CuAu4Zn5 (space group P4/mmm) by r²SCAN -> states at the Fermi level per eV per atom of its element (Cu 3d) 0.065, states at the Fermi level per eV per atom of its element (Au 5d) 0.054, states at the Fermi level per eV per atom of its element (Zn 3d) 0.005
Ca6Sn2NS (space group Fm-3m) by r²SCAN+rVV10 -> states at the Fermi level per eV per atom of its element (Ca 3d) 0.34, states at the Fermi level per eV per atom of its element (Sn 5s) 0.007, states at the Fermi level per eV per atom of its element (Sn 5p) 1.70, states at the Fermi level per eV per atom of its element (N 2p) 0.055, states at the Fermi level per eV per atom of its element (S 3p) 0.044
Dy3Os (space group Pnma) by r²SCAN -> states at the Fermi level per eV per atom of its element (Dy 5d) 0.61, states at the Fermi level per eV per atom of its element (Os 5d) 0.26
BaPt2In5 (space group Immm) by r²SCAN -> states at the Fermi level per eV per atom of its element (Ba 5d) 0.25, states at the Fermi level per eV per atom of its element (Pt 5d) 0.17, states at the Fermi level per eV per atom of its element (In 5s) 0.042, states at the Fermi level per eV per atom of its element (In 5p) 0.24